Simulation summary

We ran HSE06 on Zr2IBr5 (Amm2) and found that its theoretical minimum direct band gap is 1.00 eV, its theoretical Eg (with SOC) is 0.84 eV and its theoretical Eg^dir (with SOC) is 0.99 eV. When Sr3Pd2Al4 (C2/m) is calculated with r2SCAN, the real relative permittivity (n² − k²) at 633 nm is -8.7 and the imaginary part of the dielectric function at 633 nm is 13. We ran LDA on Ca3SrNb2O9 (P-3m1) and found that its effective mass of electrons is 0.67 m_0. When n-type carriers in tetragonal Ba2YTaO6 is calculated with r2SCAN+SOC, the absolute Seebeck coefficient S(T = 300 K) at doping level N = 1e+18 cm⁻³ is -557 μV K⁻¹, the absolute Seebeck coefficient S(T = 300 K) at doping level N = 1e+19 cm⁻³ is -364 μV K⁻¹, the absolute Seebeck coefficient S(T = 300 K) at doping level N = 1e+20 cm⁻³ is -196 μV K⁻¹ and the absolute Seebeck coefficient S(T = 300 K) at doping level N = 1e+21 cm⁻³ is -77 μV K⁻¹. We ran HSE06 on RbSrUBr6 (P-31c) and found that its max abs(m) in U atomic spheres is 2.79 μB. When La3Ni7Ge4 (C2/m) is calculated with r2SCAN, the R(450 nm) is 48 %, the R(550 nm) is 53 %, the R(633 nm) is 57 % and the R(650 nm) is 57 %. When Y2Au4Al (R-3m) is calculated with r2SCAN, the D(EF) with spin-orbit interaction is 0.43 per eV per atom. When Ba6SeS5 (C2/m) (temp. 300 K) is calculated with r2SCAN+rVV10, the κL ∥ a (within one 100 nm grain) is 2.9 W m-1 K-1, the grain-interior phonon thermal conductivity parallel to b at 100 nm grain size is 2.7 W m-1 K-1 and the grain-interior phonon thermal conductivity parallel to c at 100 nm grain size is 2.9 W m-1 K-1.